Task: estimate the the RPA on formation and cohesion (on r²SCAN's orbitals) result for α-GeTe (space group R3m).
Answer: RPA cohesive energy 3.04 eV atom⁻¹
When it is measured, the cohesive energy is 589 kJ/mol (heats of formation).